Simulation summary

Q: What does r2SCAN give for GaCdPr in P-62m?
A: The G is 43.0 GPa, the tensile modulus is 106 GPa, the Poisson's ratio is 0.23, the crystal density is 7.42 g/cc, the K is 66.4 GPa and the universal anisotropic index is 0.26.

Q: What does HSE06 give for YSbS in P4/nmm?
A: The calculated bandgap is 0.0 eV.

Task: estimate the r2SCAN result for Ba3ZrIr2O9 in P63/mmc (at 600 K).
Answer: lattice thermal conductivity along the a axis 2.3 W m-1 K-1, phonon thermal conductivity along b 2.3 W m-1 K-1 and phonon thermal conductivity parallel to c 2.5 W m-1 K-1

Q: What does r2SCAN give for fcc Ag (T/K = 300)?
A: The Λ_median of heat-carrying phonons is 5.0 nm, the median speed of heat-carrying phonons is 1.8 km s⁻¹ and the median relaxation time τ of the heat carriers is 2.4 ps.

Task: estimate the PBEsol result for MgCdS2 in R3m (-0.5% uniaxial strain along [0001]).
Answer: E_strain 0.154 meV atom⁻¹ and uniaxial stress (+ tensile, − compressive) -0.341 GPa

Q: What does r2SCAN+rVV10 give for the Zr(0001)–Sr-terminated SrHfO3(101) interface?
A: The interface distance d_int is 2.57 Å.

Task: estimate the r2SCAN result for ZrTeO5 in C2/c.
Answer: static dielectric constant ε0 17

Q: What does r2SCAN give for GaCo2Ca2C in Immm?
A: The Ca 3d partial density of states at the Fermi level per eV per Ca atom is 0.15, the Co 3d partial density of states at the Fermi level per eV per Co atom is 0.64, the Ga 4s partial density of states at the Fermi level per eV per Ga atom is 0.026, the Ga 4p partial density of states at the Fermi level per eV per Ga atom is 0.44 and the C 2p partial density of states at the Fermi level per eV per C atom is 0.25.

Q: What does r2SCAN+U give for a V3GaFe2O12(010) slab in Cmcm?
A: The surface formation energy is 0.6 J m-2.

Q: What does r2SCAN give for an orthorhombic perovskite TiBaO3(100) slab (half a plane of BaO termination above TiO2)?
A: The calculated forbidden gap width at the crystal surface is 2.55 eV.

Q: What does r2SCAN give for BeCdS2 in I-42d?
A: The bulk modulus B is 76 GPa.

Q: What does PBEsol give for Ba3SiS5 in I4/mcm?
A: The lowest optical phonon frequency at Γ (imaginary shown as negative) is 45.22 cm⁻¹, the ε∞ (isotropic average) is 5.535, the directionally averaged long-wavelength refractive index is 2.353 and the linear birefringence (e-ray index minus o-ray index) is 0.020.

Task: estimate the r2SCAN result for Ti3MnC in P4/nmm.
Answer: ΔEf -0.3 eV/atom

Task: estimate the LDA result for CSe2 in Cmce (at 6 GPa) (remark: without LO-TO splitting).
Answer: highest Γ-point phonon frequency 1262 cm⁻¹

Q: What does r2SCAN give for the (116) surface of HfCo2Si2 in I4/mmm (no spin)?
A: The surface formation energy is 2.3 J m-2.

Task: estimate the rev-vdW-DF2 result for Al2Sc6CN in Fm-3m (ε = +2.4% along [111], all other strain components zero).
Answer: density of states within about 0.2 eV of the Fermi energy 0.350 states/eV per atom